Zn(OH)2·H2O (space group P1, triclinic) | DFT (r2SCAN) | cell volume V 229.7 Å³ | number of formula units Z 3 | volume per atom 9.570 Å³
PuZr2N4 (space group Cmcm, orthorhombic) | DFT (r2SCAN) | cell volume V (28 atoms) 362.9 Å³ | volume per atom 12.96 Å³
RuN3Cl2 (space group P-1) | r2SCAN+rVV10 | cell volume V 217.6 Å³ | number of atoms in the cell 12
chalcopyrite CuAlS2 | DFT (r2SCAN) | cell volume V 293.1 Å³ | number of atoms in the cell 16 | volume per atom 18.32 Å³
MgBe3S4 (space group I-42m, tetragonal) | r2SCAN+rVV10 | cell volume V 258.7 Å³ | number of atoms in the cell 16
Zn2STe (space group P3m1) | DFT (LDA) | cell volume V 92.89 Å³ | number of atoms in the cell 4
IrRu (space group R-3m, rhombohedral) | MACE-MPA-0 (machine-learned potential) | cell volume V (hexagonal axes) 85.28 Å³ | number of atoms in the cell 6 | volume per atom 14.21 Å³
Hf2Cr3Fe (space group R-3m, rhombohedral) | MACE-MPA-0 (machine-learned potential) | cell volume V (hexagonal axes, Z = 3) 267.1 Å³ | volume per atom 14.84 Å³
ZrNbRu (space group I4mm, tetragonal) | r2SCAN+SOC | cell volume V (Z = 2) 106.5 Å³
Rb4Ag3F10 (space group I4/mmm, tetragonal) | DFT (r2SCAN) | cell volume V (Z = 2) 591.6 Å³
W2Si3C5 (space group P3m1, trigonal) | OFR2 | cell volume V 114.1 Å³ | number of atoms in the cell 10 | volume per atom 11.41 Å³
ThCd2 (space group P6/mmm, hexagonal) | DFT (LDA) | cell volume V 70.80 Å³ | number of formula units Z 1